Calculated properties

In2GaSn in Fm-3m was studied in r2SCAN, where its In 5s PDOS per atom integrated over occupied states equals 1.3, its EF-referenced center of mass of the occupied In 5s partial DOS equals -4.46 eV, its In 5p PDOS per atom integrated over occupied states equals 1.6, its EF-referenced center of mass of the occupied In 5p partial DOS equals -4.11 eV, its Ga 4s PDOS per atom integrated over occupied states equals 1.5 and its EF-referenced center of mass of the occupied Ga 4s partial DOS equals -4.99 eV.
Within r2SCAN, Ti2Ge in Pnma is found to have a Ti 3d PDOS per atom integrated over occupied states of 2.9, an EF-referenced center of mass of the occupied Ti 3d partial DOS of -1.51 eV, a Ge 4s PDOS per atom integrated over occupied states of 1.4, an EF-referenced center of mass of the occupied Ge 4s partial DOS of -9.12 eV, a Ge 4p PDOS per atom integrated over occupied states of 3.3 and an EF-referenced center of mass of the occupied Ge 4p partial DOS of -3.01 eV.
Sr2Pd2Ge in Fdd2 was studied in r2SCAN, where its Pd 4d PDOS per atom integrated over occupied states equals 9.5, its EF-referenced center of mass of the occupied Pd 4d partial DOS equals -3.33 eV, its Ge 4s PDOS per atom integrated over occupied states equals 1.6, its EF-referenced center of mass of the occupied Ge 4s partial DOS equals -8.87 eV, its Ge 4p PDOS per atom integrated over occupied states equals 3.6 and its EF-referenced center of mass of the occupied Ge 4p partial DOS equals -2.69 eV.
Within r2SCAN, Li2HP3O9 in P1 is found to have a H 1s PDOS per atom integrated over occupied states of 0.4, a H 1s-band center vs. VBM (occupied states) of -7.48 eV, a P 3p PDOS per atom integrated over occupied states of 1.2, a P 3p-band center vs. VBM (occupied states) of -5.66 eV, an O 2p PDOS per atom integrated over occupied states of 5.0 and an O 2p-band center vs. VBM (occupied states) of -2.85 eV.
PbCuCo2F8 in Cmmm was studied in r²SCAN+U, where its Pb 6s PDOS per atom integrated over occupied states equals 1.9, its Pb 6s-band center vs. VBM (occupied states) equals -5.10 eV, its Pb 6p PDOS per atom integrated over occupied states equals 0.6, its Pb 6p-band center vs. VBM (occupied states) equals -4.74 eV, its Cu 3d PDOS per atom integrated over occupied states equals 9.1 and its Cu 3d-band center vs. VBM (occupied states) equals -1.99 eV.
Within r2SCAN, Nb4CoNi in I422 is found to have a Nb 4d PDOS per atom integrated over occupied states of 4.3, an EF-referenced center of mass of the occupied Nb 4d partial DOS of -2.16 eV, a Co 3d PDOS per atom integrated over occupied states of 7.8, an EF-referenced center of mass of the occupied Co 3d partial DOS of -2.18 eV, a Ni 3d PDOS per atom integrated over occupied states of 8.7 and an EF-referenced center of mass of the occupied Ni 3d partial DOS of -2.81 eV.
Within r2SCAN, Y6Fe2Sb in Immm is found to have an Y 4d PDOS per atom integrated over occupied states of 2.1, an EF-referenced center of mass of the occupied Y 4d partial DOS of -1.51 eV, a Fe 3d PDOS per atom integrated over occupied states of 6.8, an EF-referenced center of mass of the occupied Fe 3d partial DOS of -2.24 eV, a Sb 5s PDOS per atom integrated over occupied states of 1.5 and an EF-referenced center of mass of the occupied Sb 5s partial DOS of -9.93 eV.
Within r2SCAN, Ca3Ag9Al2 in Immm is found to have an Ag 4d PDOS per atom integrated over occupied states of 9.9, an EF-referenced center of mass of the occupied Ag 4d partial DOS of -5.05 eV, an Al 3p PDOS per atom integrated over occupied states of 2.8 and an EF-referenced center of mass of the occupied Al 3p partial DOS of -2.75 eV.
CsCl-type TlI in Pm-3m was studied in r²SCAN+rVV10, where its Tl 6s PDOS per atom integrated over occupied states equals 1.9, its Tl 6s-band center vs. VBM (occupied states) equals -4.20 eV, its Tl 6p PDOS per atom integrated over occupied states equals 0.9, its I 5p PDOS per atom integrated over occupied states equals 5.2 and its I 5p-band center vs. VBM (occupied states) equals -1.34 eV.
Within r2SCAN, Sc2ZrCo in Pnma is found to have a Sc 3d PDOS per atom integrated over occupied states of 1.8, an EF-referenced center of mass of the occupied Sc 3d partial DOS of -1.45 eV, a Zr 4d PDOS per atom integrated over occupied states of 3.2, an EF-referenced center of mass of the occupied Zr 4d partial DOS of -1.68 eV, a Co 3d PDOS per atom integrated over occupied states of 8.0 and an EF-referenced center of mass of the occupied Co 3d partial DOS of -1.92 eV.
Na2Al2Si3O10·2H2O in Fdd2 was studied in r2SCAN, where its Al 3p PDOS per atom integrated over occupied states equals 0.7, its Al 3p-band center vs. VBM (occupied states) equals -3.45 eV, its H 1s PDOS per atom integrated over occupied states equals 0.4, its H 1s-band center vs. VBM (occupied states) equals -6.67 eV, its Si 3p PDOS per atom integrated over occupied states equals 0.9 and its Si 3p-band center vs. VBM (occupied states) equals -4.15 eV.
ScHfZn4 in Pmmm was studied in r2SCAN, where its Sc 3d PDOS per atom integrated over occupied states equals 2.2, its EF-referenced center of mass of the occupied Sc 3d partial DOS equals -1.66 eV, its Hf 5d PDOS per atom integrated over occupied states equals 3.7, its EF-referenced center of mass of the occupied Hf 5d partial DOS equals -1.95 eV, its Zn 3d PDOS per atom integrated over occupied states equals 9.9 and its EF-referenced center of mass of the occupied Zn 3d partial DOS equals -7.33 eV.
Y3AuS6 in P-1 was studied in r2SCAN, where its Y 4d PDOS per atom integrated over occupied states equals 1.7, its Au 5d PDOS per atom integrated over occupied states equals 9.1, its Au 5d-band center vs. VBM (occupied states) equals -4.48 eV, its S 3p PDOS per atom integrated over occupied states equals 4.7 and its S 3p-band center vs. VBM (occupied states) equals -2.06 eV.
Within r2SCAN, Ti2GeN in R-3m is found to have a Ti 3d PDOS per atom integrated over occupied states of 2.8, an EF-referenced center of mass of the occupied Ti 3d partial DOS of -2.88 eV, a Ge 4s PDOS per atom integrated over occupied states of 1.5, an EF-referenced center of mass of the occupied Ge 4s partial DOS of -9.07 eV, a Ge 4p PDOS per atom integrated over occupied states of 2.9 and an EF-referenced center of mass of the occupied Ge 4p partial DOS of -3.66 eV.
Within r2SCAN, Ta4GaGe in P4/mcc is found to have a Ge 4s PDOS per atom integrated over occupied states of 1.2, an EF-referenced center of mass of the occupied Ge 4s partial DOS of -10.32 eV, a Ge 4p PDOS per atom integrated over occupied states of 2.9 and an EF-referenced center of mass of the occupied Ge 4p partial DOS of -4.58 eV.
Within r2SCAN, Bi2PdAuO6 in P21/c is found to have an Au 5d PDOS per atom integrated over occupied states of 8.9, an Au 5d-band center vs. VBM (occupied states) of -4.61 eV, an O 2p PDOS per atom integrated over occupied states of 4.9 and an O 2p-band center vs. VBM (occupied states) of -3.78 eV.
Within r²SCAN+rVV10, C24H24N4O4Si in P-1 is found to have a N 2p PDOS per atom integrated over occupied states of 3.8, a N 2p-band center vs. VBM (occupied states) of -4.06 eV, a H 1s PDOS per atom integrated over occupied states of 0.7, a H 1s-band center vs. VBM (occupied states) of -5.20 eV, a Si 3p PDOS per atom integrated over occupied states of 1.3 and a Si 3p-band center vs. VBM (occupied states) of -7.22 eV.
Li2PbTeO6 in Pnn2 was studied in r2SCAN, where its Te 5p PDOS per atom integrated over occupied states equals 1.2, its Te 5p-band center vs. VBM (occupied states) equals -4.94 eV, its O 2p PDOS per atom integrated over occupied states equals 5.0 and its O 2p-band center vs. VBM (occupied states) equals -2.10 eV.
Within r2SCAN, Sc3Ru3GeSi2 in P-62m is found to have a Ge 4p PDOS per atom integrated over occupied states of 2.8, an EF-referenced center of mass of the occupied Ge 4p partial DOS of -4.13 eV, a Si 3p PDOS per atom integrated over occupied states of 3.1 and an EF-referenced center of mass of the occupied Si 3p partial DOS of -2.99 eV.
Within r2SCAN, Ta2Ir2GaSb in I-42d is found to have a Ga 4p PDOS per atom integrated over occupied states of 2.5, a Ga 4p-band center vs. VBM (occupied states) of -2.52 eV, a Sb 5s PDOS per atom integrated over occupied states of 1.5, a Sb 5s-band center vs. VBM (occupied states) of -10.46 eV, a Sb 5p PDOS per atom integrated over occupied states of 3.5 and a Sb 5p-band center vs. VBM (occupied states) of -4.08 eV.
Within r2SCAN, TaSnSb in Fddd is found to have a Sb 5s PDOS per atom integrated over occupied states of 1.6, an EF-referenced center of mass of the occupied Sb 5s partial DOS of -10.03 eV, a Sb 5p PDOS per atom integrated over occupied states of 3.3 and an EF-referenced center of mass of the occupied Sb 5p partial DOS of -3.84 eV.
Within r²SCAN+rVV10, Cs4Au2BiAs in Amm2 is found to have a Cs 5p PDOS per atom integrated over occupied states of 6.0, a Cs 5p-band center vs. VBM (occupied states) of -9.90 eV, an Au 5d PDOS per atom integrated over occupied states of 9.8, an Au 5d-band center vs. VBM (occupied states) of -3.81 eV, a Bi 6s PDOS per atom integrated over occupied states of 1.8 and a Bi 6s-band center vs. VBM (occupied states) of -10.17 eV.
Al2SnOCl6 in P21/c was studied in r²SCAN+rVV10, where its Al 3p PDOS per atom integrated over occupied states equals 0.8, its Al 3p-band center vs. VBM (occupied states) equals -3.37 eV, its Sn 5s PDOS per atom integrated over occupied states equals 1.9, its Sn 5s-band center vs. VBM (occupied states) equals -3.95 eV, its Sn 5p PDOS per atom integrated over occupied states equals 1.1 and its Sn 5p-band center vs. VBM (occupied states) equals -2.56 eV.
LaAl3AmO7 in P21 was studied in r2SCAN, where its Am 6d PDOS per atom integrated over occupied states equals 0.9, its Am 6d-band center vs. VBM (occupied states) equals -6.30 eV, its Am 5f PDOS per atom integrated over occupied states equals 6.9, its Am 5f-band center vs. VBM (occupied states) equals -0.19 eV, its O 2p PDOS per atom integrated over occupied states equals 5.1 and its O 2p-band center vs. VBM (occupied states) equals -6.37 eV.